r²SCAN+rVV10 run on SiH glass (atomic ratio Si:H = 63:37, density 2.088 g/cm³) (remark: a learned potential made the glass) finished: Young modulus = 77.6 GPa, mean coordination number (MCN) = 4.00, mean bond length = 2.321 Å, energy of formation = 0.209 eV per atom, pressure = 4.6 GPa
r²SCAN+rVV10 run on amorphous B35C28N25H12 at 3.049 g/cm³ (remark: a learned potential made the glass) finished: Young modulus = 541.182 GPa, mean coordination number (MCN) = 3.892, mean bond length = 1.545 Å, energy of formation = -0.131 eV per atom, pressure = 26.625 GPa